Formula; Symmetry; Method; Remark; Orientationally averaged effective hole mass (harmonic average) [m0]
ScCuOSe; P4/nmm; SCAN+rVV10; doubtful; 0.598